DFT results

## α-BiFeO3, Fe 2p3/2 core level
HSE06 results
binding energy from the valence band top: 706.92 eV

## SrCu2O3 (space group Cmmm, no. 65), O 1s core level
HSE06 results
binding energy from the valence band top: 527.07 eV

## YCuO3 (space group Pbcm, no. 57), O 1s core level
HSE06 results
binding energy from the valence band top: 526.36 eV

## KInO (space group C2/m, no. 12), K 2p3/2 core level
HSE06 results
binding energy from the valence band top: 292.50 eV

## Sr3ScRhO6 (space group R-3c, no. 167), Sr 3d5/2 core level
HSE06 results
binding energy from the valence band top: 130.37 eV

## chalcopyrite CuGaSe2, Cu 2p core level, reference: copper, in space group 225
r2SCAN results
binding energy from the valence band top: 932.37 eV
binding energy shift: -0.33 eV
initial state part of the shift: -1.37 eV
screening part of the shift: 1.03 eV

## Ca4PdO6 (space group R-3c), Ca 2p3/2 core level
HSE06 results
binding energy from the valence band top: 342.75 eV

## Pb2ZrTiO6 (space group I4mm, no. 107), O 1s core level, reference: IrO2, in space group 136
r2SCAN results
binding energy from the valence band top: 528.01 eV
binding energy shift: -1.99 eV
initial state part of the shift: -2.95 eV
screening part of the shift: 0.96 eV

## cubic Sc2O3 (space group Ia-3), O 1s core level
HSE06 results
binding energy from the valence band top: 526.17 eV

## Bi3SbTe6 (space group R-3m, no. 166), Sb 3d5/2 core level
HSE06 results
binding energy from the valence band top: 525.93 eV

## breathing pyrochlore CuInCr4S8, Cu 2p core level, reference: copper, in space group 225
r2SCAN results
binding energy from the valence band top: 931.70 eV
binding energy shift: -1.00 eV
initial state part of the shift: -1.64 eV
screening part of the shift: 0.63 eV

## Al2Ge2O7 (space group C2/c), Ge 3d core level, reference: germanium, in space group 227
r2SCAN results
binding energy from the valence band top: 28.84 eV
binding energy shift: -0.52 eV
initial state part of the shift: -1.97 eV
screening part of the shift: 1.45 eV